Simulation summary

Compound & Space group & Theory & Result \\
\hline
rhombohedral Ag₂MoBr₆ & R3̄, #148 & r2SCAN+rVV10 & cell volume (hexagonal axes) 725.5 Å³; number of atoms in the cell 27 \\
cubic AuGaAl & F4̄3m, #216 & DFT (r2SCAN) & cell volume 220.1 Å³; number of formula units Z 4 \\
omega-phase titanium & - & DFT (r2SCAN) & cell volume 51.02 Å³; number of atoms in the cell 3; volume per atom 17.01 Å³ \\
Lu2SbBi & R-3m & hybrid DFT (HSE06) & cell volume (hexagonal axes, 12 atoms) 349.8 Å³; volume per atom 29.15 Å³ \\
orthorhombic AuBiS₂ & Amm2, #38 & PET-OMat-S (machine-learned potential) & cell volume 178.5 Å³; number of atoms in the cell 8 \\
orthorhombic SnGeSi₂O₈ & Imm2, #44 & DFT (r2SCAN) & cell volume 222.5 Å³; number of formula units Z 2; volume per atom 9.273 Å³ \\
triclinic Sr₇Al₁₆GeSi₁₆O₆₄ & P1, #1 & DFT (PBEsol) & cell volume (Z = 1) 1411 Å³ \\
SnSO & P213 & DFT (LDA) & cell volume 188.4 Å³; number of atoms in the cell 12 \\
trigonal Rb₂LaScS₄ & P3̄m1, #164 & optB86b-vdW & cell volume 216.2 Å³; number of formula units Z 1; volume per atom 27.02 Å³ \\
Y3MnO7 & Amm2 & DFT (r2SCAN) & cell volume (44 atoms) 540.8 Å³; volume per atom 12.29 Å³ \\
trigonal CaMg₂P₂O₈ & P3̄, #147 & mBEEF & cell volume 175.5 Å³; number of atoms in the cell 13 \\
orthorhombic ZnSiAs₂ (zinc silicon arsenide) & Ama2, #40 & DFT (PBEsol) & cell volume 688.4 Å³; number of atoms in the cell 32; volume per atom 21.51 Å³ \\
NiAl2 & P-62m & DFT (r2SCAN) & cell volume 118.0 Å³; number of atoms in the cell 9; volume per atom 13.11 Å³ \\
Nb2SiSTe & P3m1 & r2SCAN+D3(BJ) & cell volume (Z = 1) 103.5 Å³ \\
monoclinic Ge₂Sc₂SeTe₄ & Cm, #8 & DFT (PBEsol) & cell volume (Z = 2) 482.6 Å³ \\
orthorhombic Yb₃Co & Pnma, #62 & DFT (PBEsol) & cell volume (Z = 4) 382.1 Å³; volume per atom 23.88 Å³ \\
orthorhombic CuBiTiS₄ & Imma, #74 & DFT (r2SCAN) & cell volume 583.9 Å³; number of formula units Z 4; volume per atom 20.86 Å³ \\
trigonal Ba₂CaSrTaNbO₉ & P3m1, #156 & r2SCAN+D3(BJ) & cell volume (15 atoms) 227.1 Å³ \\
monoclinic CsSc₅Zr₂Te₁₂ & C2/m, #12 & r2SCAN+rVV10 & cell volume (40 atoms) 1404 Å³ \\
cubic KNaO & F4̄3m, #216 & PW91 & cell volume (Z = 4) 226.7 Å³; volume per atom 18.89 Å³ \\
cubic Cr₂₃C₆ & Fm3̄m, #225 & DFT (PBEsol) & cell volume 1136 Å³; number of formula units Z 4 \\
trigonal Fe₅Sn & P3̄m1, #164 & SCAN & cell volume (Z = 1) 77.72 Å³ \\
orthorhombic FeTiN₂ & Pnma, #62 & DFT (r2SCAN) & cell volume (Z = 4) 174.1 Å³; volume per atom 10.88 Å³ \\
Mo3Zn & Pm-3n & mBEEF & cell volume 118.0 Å³; number of formula units Z 2; volume per atom 14.75 Å³ \\